Simulation summary

K$_4$Er$_3$InO$_8$ [R$\bar{3}$m] by r2SCAN meta-GGA -> cell volume (hexagonal axes) 734.4 Å³, number of atoms in the cell 48
RuCuZnGa [F$\bar{4}$3m] by r2SCAN meta-GGA -> unit cell volume 209.1 Å³, number of atoms in the cell 16, volume per atom 13.07 Å³
Fe$_2$AlSi [Fm$\bar{3}$m] by MACE-MPA-0 (machine-learned potential) -> unit cell volume (Z = 4) 172.3 Å³
BeSi$_2$Sb$_2$ [P1] by r²SCAN+rVV10 -> cell volume V (Z = 2) 234.2 Å³, volume per atom 23.42 Å³
Cr3Si-type triniobium aluminide by GGA-PBEsol -> cell volume V 135.9 Å³, number of atoms in the cell 8, volume per atom 16.99 Å³
Ba$_4$Cd [P$\bar{1}$] by GGA-PBEsol -> unit cell volume 243.4 Å³, number of atoms in the cell 5
TbHf$_{15}$Ti$_{16}$Al$_{16}$ [P$\bar{3}$m1] by r2SCAN meta-GGA -> unit-cell volume (48 atoms) 878.4 Å³, volume per atom 18.30 Å³
BaNi$_2$Ga$_2$O$_7$ [C2/c] by PBE+U -> volume of the unit cell (Z = 4) 736.8 Å³, volume per atom 15.35 Å³
CaGeSi [R3m] by GGA-PBE -> cell volume (hexagonal axes) 211.0 Å³, number of atoms in the cell 9
Ba$_6$IrIn$_2$ [P2$_1$/c] by r2SCAN meta-GGA -> volume of the unit cell 843.5 Å³, number of atoms in the cell 18
sodium [Im$\bar{3}$m] by DFT-LDA -> volume of the conventional unit cell (2 atoms) 66.66 Å³
thiourea [P2$_1$/c] by MACE-MPA-0+D3(BJ) (machine-learned potential) -> unit cell volume (32 atoms) 371.7 Å³
Ge [P43212] by Tersoff (force field) -> volume of the unit cell (12 atoms) 261.4 Å³
Ir$_4$GaAl$_3$ [P4/mmm] by r2SCAN meta-GGA -> volume of the conventional unit cell 108.1 Å³, number of atoms in the cell 8, volume per atom 13.51 Å³
Cd$_3$Zn$_2$Se$_3$Te$_2$ [Cm] by r2SCAN meta-GGA -> cell volume V 572.6 Å³, number of atoms in the cell 20, volume per atom 28.63 Å³
L11 NiCu by EAM (force field) -> unit-cell volume (hexagonal axes, 6 atoms) 68.44 Å³, volume per atom 11.41 Å³
HfAuCd [P$\bar{6}$2m] by r2SCAN meta-GGA -> cell volume 175.2 Å³, number of formula units Z 3, volume per atom 19.47 Å³
Sc$_5$AlN$_6$ [Cm] by PET-OMAD-S (machine-learned potential) -> cell volume 302.6 Å³, number of atoms in the cell 24
Fe$_4$Pt$_3$Ni [I4/mmm] by SevenNet-l3i5 (machine-learned potential) -> unit cell volume (Z = 2) 215.5 Å³
TaNbC$_2$ [P4/mmm] by PET-MAD-S 1.6 (machine-learned potential) -> unit cell volume (4 atoms) 44.82 Å³
Cu$_2$RuO$_3$ [P$\bar{1}$] by r2SCAN meta-GGA -> unit-cell volume (Z = 2) 136.2 Å³
Hg$_2$Al [P6$_3$mc] by rMS-RPBEl -> unit cell volume 136.2 Å³, number of formula units Z 2, volume per atom 22.69 Å³
MgZn$_4$S$_2$Se$_3$ [R3m] by GGA-PBEsol -> unit cell volume (hexagonal axes, 30 atoms) 653.0 Å³
Cd$_2$SnSiP$_4$ [I$\bar{4}$] by r²SCAN+rVV10 -> volume of the unit cell 369.1 Å³, number of formula units Z 2